Computed values

Task: estimate the DFT-r2SCAN result for stannite Cu2CdSiTe4 in I-42m, no. 121.
Answer: unit cell volume 447.5 Å³, number of formula units Z 2 and volume per atom 27.97 Å³

Task: estimate the DFT-PBEsol result for ordered Ba0.75Sr0.25Si2 in P-3m1, no. 164.
Answer: volume of the conventional unit cell 289.9 Å³ and number of atoms in the cell 12

Q: What does DFT-r2SCAN give for CsLuZnS3 in Cmcm, no. 63?
A: The unit-cell volume is 636.5 Å³ and the number of formula units Z is 4.

Q: What does MACE-MPA-0 (machine-learned potential) give for Na in Im-3m, no. 229?
A: The conventional cell volume is 73.23 Å³ and the number of atoms in the cell is 2.